DFT results

Task: estimate the r2SCAN+rVV10 result for WFeBi2 (C2/m).
Answer: ρ 12.04 g cm⁻³, E<sub>hull</sub> (compound itself excluded from the hull) 230 meV/atom, atomisation energy per atom 4.37 eV per atom and DOS(E<sub>F</sub>) 0.50 per eV per atom